DFT results

When cubic TaGe in F-43m is calculated with PET-OMat-S (machine-learned potential), the volume of the unit cell (8 atoms) is 199.5 Å³.

We ran MACE-MPA-0 (machine-learned potential) on tetragonal Ge5C in I-4m2 and found that its unit cell volume is 225.9 Å³ and its number of atoms in the cell is 12.

When ScAgAu3 in Cm is calculated with DFT-r2SCAN, the unit-cell volume is 177.1 Å³, the number of formula units Z is 2 and the volume per atom is 17.71 Å³.

We ran HISS on hexagonal MnGe in P6/mmm (remark: doubtful) and found that its volume of the conventional unit cell (6 atoms) is 114.6 Å³ and its volume per atom is 19.09 Å³.

We ran r2SCAN+rVV10 on monoclinic BiCu3SnS4 in Pm and found that its cell volume is 1491 Å³ and its number of atoms in the cell is 72.

When rhombohedral MgScS2 in R-3m is calculated with HISS, the cell volume (hexagonal axes, Z = 3) is 209.3 Å³ and the volume per atom is 17.44 Å³.

When tetragonal AgNaIn2Te4 in I-42m is calculated with DFT-PBEsol, the cell volume is 561.6 Å³ and the number of formula units Z is 2.

We ran DFT-r2SCAN on MgLi2SiSe4 in I-42m and found that its cell volume V (16 atoms) is 373.4 Å³ and its volume per atom is 23.34 Å³.